DFT results

DFT (r2SCAN) gives BiN (bismuth nitride) (Fm3̄m, #225) a unit cell volume (8 atoms) of 134.6 Å³.
DFT (r2SCAN) gives AgCuIn2S4 (I-4) a cell volume V of 365.3 Å³, a number of atoms in the cell of 16 and a volume per atom of 22.83 Å³.
PET-MAD-S 1.6 (machine-learned potential) gives intermetallic Lu₃LiAl₂ (P4/mmm, #123) a cell volume (6 atoms) of 132.7 Å³.
rSCAN gives intermetallic Ta₂MoMn (Fm3̄m, #225) a unit cell volume (16 atoms) of 246.8 Å³ and a volume per atom of 15.42 Å³.
DFT (PBEsol) predicts that La2PbTiO6 (R-3) has a unit cell volume (hexagonal axes) of 441.9 Å³ and a number of formula units Z of 3.
DFT (PBEsol) predicts that intermetallic ZrNb₂Al₄ (I4/mmm, #139) has a cell volume of 242.1 Å³ and a number of atoms in the cell of 14.
MACE-MPA-0 (machine-learned potential) gives scandium aluminum arsenide (ScAl₄As₅) (I4̄, #82) a unit-cell volume of 488.0 Å³ and a number of atoms in the cell of 20.
DFT (PBE) predicts that zirconium indium nitride (Zr₃InN) (Pm3̄m, #221) has a conventional cell volume of 92.25 Å³ and a number of atoms in the cell of 5.
DFT (r2SCAN) gives terbium copper germanide (Tb₃Cu₄Ge₄) (Immm, #71) a volume of the conventional unit cell of 385.7 Å³ and a number of atoms in the cell of 22.
SevenNet-l3i5 (machine-learned potential) gives D019 Fe₃Ga a conventional cell volume of 97.42 Å³, a number of formula units Z of 2 and a volume per atom of 12.18 Å³.
r²SCAN+rVV10 predicts that In₂AsSeI (P3m1, #156) has a conventional cell volume of 159.7 Å³ and a number of formula units Z of 1.
r²SCAN+rVV10 predicts that Tl₂VO₄(AsO₄) (I4̄, #82) has a volume of the unit cell (24 atoms) of 277.4 Å³ and a volume per atom of 11.56 Å³.
r²SCAN+U predicts that Ba₂CaCuFe₂F₁₄ (C2/c, #15) has a unit cell volume of 1095 Å³, a number of atoms in the cell of 80 and a volume per atom of 13.69 Å³.
DFT (PBEsol) predicts that copper cadmium indium selenide (Cu₂CdIn₂Se₅) (Cm, #8) has a unit-cell volume of 497.0 Å³ and a number of atoms in the cell of 20.
DFT (r2SCAN) predicts that lanthanum magnesium beryllium hydride (LaMgBeH₇) (P1, #1) has a conventional cell volume of 101.9 Å³ and a number of formula units Z of 1.
PBE+D3(BJ) gives tungsten molybdenum rhenium selenide (W₂MoReSe₈) (P3m1, #156) a unit cell volume of 235.4 Å³ and a number of atoms in the cell of 12.
hybrid DFT (HSE06) predicts that SrMg2H6 (P4/mmm) has a conventional cell volume (9 atoms) of 114.3 Å³ and a volume per atom of 12.70 Å³.
DFT (PBEsol) gives Ti3Fe3As2P (P-6) a volume of the conventional unit cell (9 atoms) of 115.0 Å³.
DFT (PBE) gives Ge₂Sc₂Te₅ (Cm, #8) a unit cell volume of 531.0 Å³, a number of atoms in the cell of 18 and a volume per atom of 29.50 Å³.
PET-MAD-S 1.6 (machine-learned potential) gives Sr₂Mg₂CdAgSn₄ (C222, #21) a volume of the unit cell (20 atoms) of 544.5 Å³ and a volume per atom of 27.23 Å³.
optB88-vdW predicts that ilmenite-type lithium niobate (R3̄, #148) has a cell volume (hexagonal axes) of 338.8 Å³, a number of formula units Z of 6 and a volume per atom of 11.29 Å³.
MACE-MPA-0 (machine-learned potential) predicts that intermetallic SrCu₄Ag (R3m, #160) has a unit-cell volume (hexagonal axes, 18 atoms) of 317.6 Å³.
hybrid DFT (HSE06) gives Nb3Au (Pm-3n) a volume of the conventional unit cell (Z = 2) of 140.7 Å³.
DFT (r2SCAN) gives GeC (germanium carbide) (P2/m, #10) a conventional cell volume of 64.78 Å³, a number of atoms in the cell of 4 and a volume per atom of 16.20 Å³.